TlHg2TcF6 (P21/m, #11) by r2SCAN+rVV10 => field gradient Vzz (Tl) -19.3 ×10²¹ V/m², field gradient Vzz (Tc) 3.37 ×10²¹ V/m², quadrupole coupling size (Tc) 10.5 MHz, highest NQR line (Tc) 1.75 MHz